First-principles data

F<sub>6</sub>Na<sub>2</sub>V [P-3m1] by DFT (r2SCAN) (remark: another spin order may be lower) -> total spin moment per formula unit 1.00 μB
FeNiPd [C2/m] by HISS -> total spin moment per formula unit 4.49 μB
Tm4Ag7In5 [P-43m] by DFT-PBE (remark: 4f moments left out) -> total spin moment per formula unit 0.00 μB
CoNi<sub>6</sub>Rh [P4/mmm] by DFT (r2SCAN) -> total spin moment per formula unit 7.36 μB
Ti16Si31As [C2] by DFT (r2SCAN) -> total spin moment per formula unit 0.00 μB
FeKLa<sub>2</sub>O<sub>6</sub> [R-3] by AM05 (remark: another spin order may be lower) -> total spin moment per formula unit 3.0 μB
Mg<sub>2</sub>SSe [R-3m] by r²SCANh -> total spin moment per formula unit 0.00 μB
P<sub>6</sub>Pd<sub>5</sub>Sr<sub>4</sub>Zn [C2/m] by DFT (r2SCAN) -> total spin moment per formula unit 0.00 μB
BeP<sub>2</sub>Rb<sub>4</sub> [R-3m] by r²SCAN+rVV10 -> total spin moment per formula unit 0.00 μB
Fe2Mo3O12 [Imm2] by r²SCAN+U -> total spin moment per formula unit 0.00 μB
As<sub>2</sub>EuO<sub>8</sub>Sr<sub>2</sub> [R-3m] by DFT (r2SCAN) -> total spin moment per formula unit 7.00 μB
IrMnNbNi [Pmmm] by PBEsol+SOC -> total spin moment per formula unit 2.44 μB
MnCN2 [P-6m2] by DFT (LDA) -> total spin moment per formula unit 0.00 μB
Mo<sub>3</sub>Si<sub>2</sub>V<sub>3</sub> [R32] by DFT (r2SCAN) -> total spin moment per formula unit 0.00 μB
GdO<sub>4</sub>V [I4<sub>1</sub>/amd] by DFT-PBE (remark: in its own antiferromagnetic order) -> total spin moment per formula unit 0.00 μB
Sr4AlRuO8 [Cmmm] by DFT (r2SCAN) -> total spin moment per formula unit 0.00 μB
Al<sub>3</sub>Fe<sub>2</sub>Ni<sub>3</sub> [Amm2] by HISS (remark: another spin order may be lower) -> total spin moment per formula unit 6.48 μB
chalcopyrite CdP<sub>2</sub>Sn by DFT (r2SCAN) -> total spin moment per formula unit 0.00 μB
CoMg<sub>4</sub>NiO<sub>6</sub> [C2/m] by r²SCAN+rVV10 (remark: another spin order may be lower) -> total spin moment per formula unit 5.00 μB
F<sub>7</sub>Mn<sub>2</sub> [C2] by r²SCAN+U (remark: the magnetic order is undecided) -> total spin moment per formula unit 1.00 μB
AsCd<sub>2</sub>P [Pca2<sub>1</sub>] by hybrid DFT (HSE06) -> total spin moment per formula unit 0.00 μB
SrCu4Zn2 [P21/c] by DFT (r2SCAN) -> total spin moment per formula unit 0.00 μB
NaSe<sub>2</sub>Yb [R-3m] by r²SCAN+rVV10 -> total spin moment per formula unit 0.00 μB
MnNiO<sub>2</sub> [Cmmm] by PBEsol+SOC (remark: another spin order may be lower) -> total spin moment per formula unit 4.40 μB